First-principles data

[HSE06] YBi2ScO6 (R3), (11-20) surface, ending in O over O and O, from the bulk band edges: surface ionization potential (IP) = 6.98 eV
[r2SCAN] Ta3NbO10 (Cm) (remark: doubtful): electron effective mass m* = 0.47 m0
[r²SCAN+U] Na2Mn(CO3)(PO4) (P21/m): electron effective mass m* = 2.20 m0
[r2SCAN] rhombohedral InAsF6 (R-3): single-crystal elastic constant C15 = -0.5 GPa